Calculated properties

Zr10CrW (P-1) by PBEsol+DMFT => electronic specific heat coefficient 42.55 mJ/(mol K²)